Computed values

r2SCAN+rVV10 predicts that amorphous Ge49In19Te32 (remark: a learned potential made the glass; this method failed its lab check; its conductivities tend to be low) has a Allen-Feldman thermal conductivity at 300 K of 0.195 W/(m K) and a thermal diffusivity at 300 K of 0.139 mm²/s.
r2SCAN+rVV10 gives amorphous Sb<sub>43</sub>Si<sub>20</sub>Te<sub>37</sub> (remark: a learned potential made the glass; this method failed its lab check; its conductivities tend to be low) a Allen-Feldman thermal conductivity at 300 K of 0.131 W/(m K) and a thermal diffusivity at 300 K of 0.111 mm²/s.
r2SCAN+rVV10 predicts that amorphous La<sub>0.55</sub>Al<sub>0.4</sub>Ta<sub>0.05</sub>O<sub>1.55</sub> (remark: a learned potential made the glass; this method failed its lab check; its conductivities tend to be low) has a Allen-Feldman thermal conductivity at 300 K of 0.760 W/(m K) and a thermal diffusivity at 300 K of 0.354 mm²/s.
r2SCAN+rVV10 predicts that amorphous Sn<sub>0.63</sub>In<sub>0.29</sub>Ga<sub>0.08</sub>O<sub>1.815</sub> (remark: a learned potential made the glass; this method failed its lab check; its conductivities tend to be low) has a Allen-Feldman thermal conductivity at 300 K of 0.822 W/(m K) and a thermal diffusivity at 300 K of 0.331 mm²/s.
r2SCAN+rVV10 predicts that amorphous In<sub>0.54</sub>Sn<sub>0.4</sub>Si<sub>0.06</sub>O<sub>1.73</sub> (remark: a learned potential made the glass; this method failed its lab check; its conductivities tend to be low) has a Allen-Feldman thermal conductivity at 300 K of 0.770 W/(m K) and a thermal diffusivity at 300 K of 0.315 mm²/s.
r2SCAN+rVV10 gives amorphous Ge<sub>17</sub>Sb<sub>27</sub>Se<sub>56</sub> (remark: a learned potential made the glass; this method failed its lab check; its conductivities tend to be low) a Allen-Feldman thermal conductivity at 300 K of 0.158 W/(m K) and a thermal diffusivity at 300 K of 0.118 mm²/s.
r2SCAN+rVV10 gives amorphous Ge12Sn11Te39Se38 (remark: a learned potential made the glass; this method failed its lab check; its conductivities tend to be low) a Allen-Feldman thermal conductivity at 300 K of 0.135 W/(m K) and a thermal diffusivity at 300 K of 0.111 mm²/s.
r2SCAN+rVV10 gives amorphous Si<sub>0.61</sub>Mg<sub>0.39</sub>O<sub>1.61</sub> (remark: a learned potential made the glass; this method failed its lab check; its conductivities tend to be low) a Allen-Feldman thermal conductivity at 300 K of 1.02 W/(m K) and a thermal diffusivity at 300 K of 0.492 mm²/s.
r2SCAN+rVV10 predicts that amorphous Ge<sub>15</sub>S<sub>50</sub>Se<sub>35</sub> (remark: a learned potential made the glass; this method failed its lab check; its conductivities tend to be low) has a Allen-Feldman thermal conductivity at 300 K of 0.132 W/(m K) and a thermal diffusivity at 300 K of 0.103 mm²/s.
r2SCAN+rVV10 predicts that amorphous Si65N25H10 at 2.243 g/cm³ (remark: a learned potential made the glass; this method failed its lab check; its conductivities tend to be low) has a Allen-Feldman thermal conductivity at 300 K of 0.703 W/(m K) and a thermal diffusivity at 300 K of 0.415 mm²/s.
r2SCAN+rVV10 predicts that amorphous In<sub>0.46</sub>Ge<sub>0.22</sub>Sn<sub>0.19</sub>Zn<sub>0.13</sub>O<sub>1.64</sub> (remark: a learned potential made the glass; this method failed its lab check; its conductivities tend to be low) has a Allen-Feldman thermal conductivity at 300 K of 0.757 W/(m K) and a thermal diffusivity at 300 K of 0.303 mm²/s.
r2SCAN+rVV10 predicts that amorphous Si48Se52 (remark: a learned potential made the glass; this method failed its lab check; its conductivities tend to be low) has a Allen-Feldman thermal conductivity at 300 K of 0.201 W/(m K) and a thermal diffusivity at 300 K of 0.156 mm²/s.
r2SCAN+rVV10 gives amorphous Si<sub>0.89</sub>La<sub>0.11</sub>O<sub>x</sub>N<sub>y</sub> (N/(N+O) = 0.21) (remark: a learned potential made the glass; this method failed its lab check; its conductivities tend to be low) a Allen-Feldman thermal conductivity at 300 K of 0.869 W/(m K) and a thermal diffusivity at 300 K of 0.475 mm²/s.
r2SCAN+rVV10 gives amorphous In<sub>0.59</sub>Sn<sub>0.41</sub>O<sub>1.705</sub> (remark: a learned potential made the glass; this method failed its lab check; its conductivities tend to be low) a Allen-Feldman thermal conductivity at 300 K of 0.796 W/(m K) and a thermal diffusivity at 300 K of 0.324 mm²/s.
r2SCAN+rVV10 gives amorphous Ge32Si26Ti22Ta20 oxide (remark: a learned potential made the glass; this method failed its lab check; its conductivities tend to be low) a Allen-Feldman thermal conductivity at 300 K of 0.674 W/(m K) and a thermal diffusivity at 300 K of 0.336 mm²/s.
r2SCAN+rVV10 gives amorphous Se<sub>94</sub>Si<sub>6</sub> (remark: a learned potential made the glass; this method failed its lab check; its conductivities tend to be low) a Allen-Feldman thermal conductivity at 300 K of 0.134 W/(m K) and a thermal diffusivity at 300 K of 0.106 mm²/s.
r2SCAN+rVV10 predicts that amorphous In<sub>0.41</sub>Si<sub>0.24</sub>Sn<sub>0.23</sub>Mg<sub>0.12</sub>O<sub>1.675</sub> (remark: a learned potential made the glass; this method failed its lab check; its conductivities tend to be low) has a Allen-Feldman thermal conductivity at 300 K of 0.683 W/(m K) and a thermal diffusivity at 300 K of 0.292 mm²/s.
r2SCAN+rVV10 gives amorphous C<sub>0.66</sub>H<sub>0.26</sub>Si<sub>0.08</sub> (2.274 g/cm3) (remark: a learned potential made the glass; this method failed its lab check; its conductivities tend to be low) a Allen-Feldman thermal conductivity at 300 K of 1.16 W/(m K) and a thermal diffusivity at 300 K of 0.607 mm²/s.
r2SCAN+rVV10 predicts that amorphous Si<sub>0.49</sub>C<sub>0.4</sub>N<sub>0.11</sub> (2.800 g/cm3) (remark: a learned potential made the glass; this method failed its lab check; its conductivities tend to be low) has a Allen-Feldman thermal conductivity at 300 K of 1.42 W/(m K) and a thermal diffusivity at 300 K of 0.684 mm²/s.
r2SCAN+rVV10 predicts that amorphous Al<sub>0.71</sub>B<sub>0.29</sub>O<sub>1.5</sub> (remark: a learned potential made the glass; this method failed its lab check; its conductivities tend to be low) has a Allen-Feldman thermal conductivity at 300 K of 1.23 W/(m K) and a thermal diffusivity at 300 K of 0.523 mm²/s.
r2SCAN+rVV10 predicts that amorphous Ta<sub>0.52</sub>Ti<sub>0.21</sub>Ge<sub>0.2</sub>Nb<sub>0.07</sub>O<sub>2.295</sub> (remark: a learned potential made the glass; this method failed its lab check; its conductivities tend to be low) has a Allen-Feldman thermal conductivity at 300 K of 0.673 W/(m K) and a thermal diffusivity at 300 K of 0.310 mm²/s.
r2SCAN+rVV10 predicts that amorphous Al<sub>0.6</sub>Si<sub>0.4</sub>O<sub>x</sub>N<sub>y</sub> (N/(N+O) = 0.5) (remark: a learned potential made the glass; this method failed its lab check; its conductivities tend to be low) has a Allen-Feldman thermal conductivity at 300 K of 1.37 W/(m K) and a thermal diffusivity at 300 K of 0.609 mm²/s.
r2SCAN+rVV10 predicts that amorphous Si<sub>0.75</sub>Mg<sub>0.25</sub>O<sub>1.75</sub> (remark: a learned potential made the glass; this method failed its lab check; its conductivities tend to be low) has a Allen-Feldman thermal conductivity at 300 K of 0.979 W/(m K) and a thermal diffusivity at 300 K of 0.517 mm²/s.
r2SCAN+rVV10 predicts that amorphous Zr<sub>0.41</sub>Ti<sub>0.25</sub>La<sub>0.23</sub>Sr<sub>0.11</sub>O<sub>1.775</sub> (remark: a learned potential made the glass; this method failed its lab check; its conductivities tend to be low) has a Allen-Feldman thermal conductivity at 300 K of 0.836 W/(m K) and a thermal diffusivity at 300 K of 0.360 mm²/s.
r2SCAN+rVV10 gives amorphous Ge46Si17Se37 (remark: a learned potential made the glass; this method failed its lab check; its conductivities tend to be low) a Allen-Feldman thermal conductivity at 300 K of 0.233 W/(m K) and a thermal diffusivity at 300 K of 0.155 mm²/s.
r2SCAN+rVV10 predicts that amorphous Y65Zr19Hf10Ta6 oxide (remark: a learned potential made the glass; this method failed its lab check; its conductivities tend to be low) has a Allen-Feldman thermal conductivity at 300 K of 0.915 W/(m K) and a thermal diffusivity at 300 K of 0.383 mm²/s.
r2SCAN+rVV10 predicts that amorphous Sb<sub>27</sub>Se<sub>73</sub> (remark: this method failed its lab check; its conductivities tend to be low) has a Allen-Feldman thermal conductivity at 300 K of 0.153 W/(m K) and a thermal diffusivity at 300 K of 0.117 mm²/s.
r2SCAN+rVV10 gives amorphous Hf<sub>0.37</sub>La<sub>0.31</sub>Al<sub>0.25</sub>Ba<sub>0.07</sub>O<sub>1.65</sub> (remark: a learned potential made the glass; this method failed its lab check; its conductivities tend to be low) a Allen-Feldman thermal conductivity at 300 K of 0.722 W/(m K) and a thermal diffusivity at 300 K of 0.319 mm²/s.
r2SCAN+rVV10 predicts that amorphous Sn<sub>0.63</sub>Ga<sub>0.32</sub>Zn<sub>0.05</sub>O<sub>1.79</sub> (remark: a learned potential made the glass; this method failed its lab check; its conductivities tend to be low) has a Allen-Feldman thermal conductivity at 300 K of 0.848 W/(m K) and a thermal diffusivity at 300 K of 0.334 mm²/s.
r2SCAN+rVV10 predicts that amorphous In<sub>0.37</sub>Sn<sub>0.34</sub>Zn<sub>0.29</sub>O<sub>1.525</sub> (remark: a learned potential made the glass; this method failed its lab check; its conductivities tend to be low) has a Allen-Feldman thermal conductivity at 300 K of 0.793 W/(m K) and a thermal diffusivity at 300 K of 0.312 mm²/s.